Formula; Symmetry; Case; Method; Adsorption energy of CO in the RPA [eV]
ScZr2N3; Immm; (101) surface; RPA, on RPBE's structures; -1.04
ThAg8Al4; I4/mmm; (110) surface; RPA, on RPBE's structures; -0.20
Ta2Ni3Ru3; Pmmm; (001) surface; RPA, on RPBE's structures; -1.90
thorium rhodium hydride (Th2Rh6H); #225; (111) surface; RPA, on RPBE's structures; -1.85